First-principles data

We ran r2SCAN + SOC on Sr₃IrO₆ (R3̄) and found that its magnetocrystalline anisotropy constant is 6.46 MJ/m³ and its MAE is 6.4 meV per magnetic atom.
When Li₂BiIrO₆ (R3) is calculated with r2SCAN + SOC, the magnetocrystalline anisotropy constant is 18.8 MJ/m³, the MAE is 13 meV per magnetic atom, the μ₀H_K is 220 T, the magnetic hardness parameter κ is 22.67, the theoretical (BH)_max is 9 kJ/m³ and the spin magnetization is 0.21 T.
We ran r2SCAN + SOC on K₃Li₂RuF₉ (P3̄m1) and found that its magnetocrystalline anisotropy constant is -6.05 MJ/m³, its MAE is -7.6 meV per magnetic atom and its spin magnetization is 0.12 T.
We ran r2SCAN + SOC on Ta₄MoFe (P4/mmm) and found that its magnetocrystalline anisotropy constant is 1.52 MJ/m³ and its MAE is 0.93 meV per magnetic atom.
We ran r2SCAN + SOC on RbCr₃Se₃ (P6₃/m) and found that its magnetocrystalline anisotropy constant is -0.67 MJ/m³ and its MAE is -0.24 meV per magnetic atom.
We ran r2SCAN + SOC on CaBi₂ScO₆ (R3) and found that its magnetocrystalline anisotropy constant is 0.19 MJ/m³, its MAE is 0.024 meV per magnetic atom and its spin magnetization is 0.08 T.
We ran r2SCAN + SOC on V₆Cr₅Fe (Immm) and found that its magnetocrystalline anisotropy constant is 0.023 MJ/m³, its MAE is 0.0019 meV per magnetic atom, its μ₀H_K is 0.28 T, its magnetic hardness parameter κ is 0.82, its theoretical (BH)_max is 9 kJ/m³ and its spin magnetization is 0.21 T.
When Mn₂ScTaO₆ (P2₁/c) is calculated with r2SCAN + SOC, the magnetocrystalline anisotropy constant is 0.18 MJ/m³ and the MAE is 0.064 meV per magnetic atom.
We ran r2SCAN + SOC on CrRu₃ (P6₃/mmc) and found that its magnetocrystalline anisotropy constant is -2.37 MJ/m³, its MAE is -0.79 meV per magnetic atom and its spin magnetization is 0.17 T.
We ran r2SCAN + SOC on ScZrFeIr (F4̄3m) and found that its magnetocrystalline anisotropy constant is -10.7 MJ/m³.
We ran r2SCAN + SOC on Na₂SrMnCl₆ (R3) and found that its magnetocrystalline anisotropy constant is -0.0028 MJ/m³, its MAE is -0.0045 meV per magnetic atom and its spin magnetization is 0.23 T.
When MnFeSi (P6̄2m) is calculated with r2SCAN + SOC, the magnetocrystalline anisotropy constant is 2.61 MJ/m³, the MAE is 0.29 meV per magnetic atom, the μ₀H_K is 4.1 T, the magnetic hardness parameter κ is 1.14, the theoretical (BH)_max is 502 kJ/m³ and the spin magnetization is 1.59 T.
We ran r2SCAN + SOC on VNi₁₅Sb₄ (P4/mmm) and found that its magnetocrystalline anisotropy constant is 0.19 MJ/m³ and its spin magnetization is 0.10 T.
When Hf₂FeCoIr₂In₂ (P4̄m2) is calculated with r2SCAN + SOC, the magnetocrystalline anisotropy constant is -3.62 MJ/m³, the MAE is -1.5 meV per magnetic atom and the spin magnetization is 0.06 T.
When YFeC (Imma) is calculated with r2SCAN + SOC, the magnetocrystalline anisotropy constant is 1.30 MJ/m³ and the MAE is 0.39 meV per magnetic atom.
We ran r2SCAN + SOC on TiFe₆Sn₆ (P6/mmm) and found that its magnetocrystalline anisotropy constant is -1.91 MJ/m³ and its MAE is -0.44 meV per magnetic atom.